DFT results

r²SCAN gives Ni5AuZn6 (space group Cmmm) a formation energy of -0.23 eV atom⁻¹.

HSE06 with spin–orbit coupling predicts that electrons in CuAlTeS (space group I212121) has a Seebeck coefficient (1e+18 cm⁻³ doping, 600 K) of -410 μV/K, a Seebeck coefficient (1e+19 cm⁻³ doping, 600 K) of -220 μV/K and a Seebeck coefficient (1e+20 cm⁻³ doping, 600 K) of -78 μV/K.